[r2SCAN+rVV10] C26H36N2O10Zn [C2]: unit cell volume = 1350 Å³, number of formula units Z = 2
[r2SCAN+rVV10] Na3AlAs2 [Ibam]: unit cell volume = 567.6 Å³, number of formula units Z = 4
[DFT (PBEsol)] Os2N3F3 [C2]: unit cell volume (16 atoms) = 195.1 Å³, volume per atom = 12.19 Å³
[r2SCAN meta-GGA] Zn2NiCoSc2 [C2/m]: unit cell volume (12 atoms) = 177.0 Å³
[r2SCAN meta-GGA] SnMgTm [I4/mmm]: unit cell volume (12 atoms) = 296.2 Å³
[SevenNet-l3i5 (machine-learned potential)] AgMo [P-6m2]: unit cell volume = 33.25 Å³, number of formula units Z = 1
[r2SCAN meta-GGA] AlZnCsS3 [Amm2]: unit cell volume = 1194 Å³, number of formula units Z = 8
[revPBE+D3] CsCl-type GaRh: unit cell volume (2 atoms) = 26.66 Å³
[DFT (PBEsol)] Zr2HfS6 [Immm]: unit cell volume (18 atoms) = 353.1 Å³
[SevenNet-0 (machine-learned potential)] magnetite (Fe3O4) [Fd-3m] (remark: not the ground state): unit cell volume (56 atoms) = 627.5 Å³, volume per atom = 11.21 Å³
[DFT (PBEsol)] NbZr2Ta3N3 [Cm]: unit cell volume (18 atoms) = 248.7 Å³
[r2SCAN meta-GGA] NaPd2Zn3 [P6/mmm]: unit cell volume (6 atoms) = 102.3 Å³, volume per atom = 17.05 Å³
[r2SCANh] CuIn15Si7O40S [Pm]: unit cell volume (Z = 1) = 912.0 Å³
[BEEF-vdW] SnInI3 [C2/m]: unit cell volume = 906.8 Å³, number of atoms in the cell = 20, volume per atom = 45.34 Å³
[r2SCAN+rVV10] ZnPbCaCl6 [P-31c]: unit cell volume (18 atoms) = 472.3 Å³, volume per atom = 26.24 Å³
[r2SCAN meta-GGA] MoHf2Si2 [P4/mbm]: unit cell volume = 165.6 Å³, number of formula units Z = 2
[MACE-MPA-0 (machine-learned potential)] ordered Bi2PTe2.5Se0.5 [P3m1]: unit cell volume (12 atoms) = 387.6 Å³
[r2SCAN+rVV10] ZrCsBrCl6 [C2/m]: unit cell volume = 564.5 Å³, number of atoms in the cell = 18
[DFT-LDA] rock-salt GaTe [Fm-3m]: unit cell volume (8 atoms) = 190.1 Å³
[r2SCAN+rVV10] Pb4PdK2 [I4/mcm]: unit cell volume = 1016 Å³, number of atoms in the cell = 28
[r2SCAN+U] MnAgCsO3 [Pmma]: unit cell volume = 259.6 Å³, number of formula units Z = 2, volume per atom = 21.63 Å³
[DFT (PBEsol)] vacancy-ordered double perovskite Cs2SnCl6 [Fm-3m]: unit cell volume (Z = 4) = 1112 Å³
[r2SCAN+U] Ti3SiO6 [P-1]: unit cell volume = 215.6 Å³, number of atoms in the cell = 20
[HSE06 hybrid DFT] CaThF6 [Fm-3m]: unit cell volume (32 atoms) = 727.5 Å³, volume per atom = 22.74 Å³